Formula & Symmetry & Theory & Remark & Result \\
\hline
TiGe & P6$_{3}$/mmc, No. 194 & SevenNet-0 (machine-learned potential) & - & volume of the unit cell (4 atoms) 71.03 Å³ \\
Na$_{2}$Nb$_{3}$B$_{12}$ & C2/m, No. 12 & PBE & - & volume of the unit cell 332.9 Å³; number of formula units Z 2 \\
NbV2B6 & P6/mmm & PBEsol & - & unit cell volume 73.83 Å³; number of formula units Z 1 \\
CdMgPtSb & F-43m & r2SCAN & - & conventional cell volume 316.5 Å³; number of atoms in the cell 16; volume per atom 19.78 Å³ \\
Tl4Sn5S12 & P-1 & r2SCAN+rVV10 & - & cell volume V 1070 Å³; number of formula units Z 2; volume per atom 25.48 Å³ \\
MgGaSiAs$_{3}$ & Cc, No. 9 & r2SCAN+rVV10 & - & volume of the conventional unit cell (24 atoms) 553.0 Å³ \\
ZnBe$_{4}$SSe$_{4}$ & I$\bar{4}$m2, No. 119 & PBEsol & - & unit cell volume (Z = 2) 346.3 Å³ \\
SrTaO3 & R-3m & r2SCAN+rVV10 & - & unit cell volume (hexagonal axes, 15 atoms) 195.1 Å³; volume per atom 13.00 Å³ \\
Sc3TiIr4 & P4/mmm & MACE-MPA-0 (machine-learned potential) & doubtful: it relaxed to a cell whose proportions differ from the given one's by over 8% & cell volume V 131.2 Å³; number of formula units Z 1 \\
La$_{2}$NiAl$_{4}$Ge$_{2}$ & I4/mmm, No. 139 & r2SCAN & - & cell volume 362.1 Å³; number of atoms in the cell 18; volume per atom 20.12 Å³ \\
LiNbIrGa & F$\bar{4}$3m, No. 216 & r2SCAN+rVV10 & - & cell volume V 228.0 Å³; number of formula units Z 4 \\
Cs$_{2}$BaF$_{4}$ & I4/mmm, No. 139 & vdW-DF & - & unit cell volume 399.0 Å³; number of atoms in the cell 14; volume per atom 28.50 Å³ \\
ordered Sn$_{0.5}$Ge$_{0.5}$Sb$_{2}$S$_{4}$ & Cm, No. 8 & LDA & - & unit cell volume (28 atoms) 624.1 Å³ \\
ordered Cd$_{0.4}$Hg$_{0.4}$Zn$_{0.2}$S & Imm2, No. 44 & MS-PBEl & doubtful: the cell isn't fully relaxed & cell volume V (20 atoms) 498.1 Å³ \\
SnCdO$_{2}$ & Pm, No. 6 & PBE & - & volume of the conventional unit cell (Z = 3) 214.3 Å³ \\
zirconium trialuminide & R$\bar{3}$m, No. 166 & MS-B86bl & - & unit cell volume (hexagonal axes) 207.2 Å³; number of atoms in the cell 12 \\